- NbO$_{2}$F in Amm2: r²SCAN+D4 cell volume (8 atoms) 123.0 Å³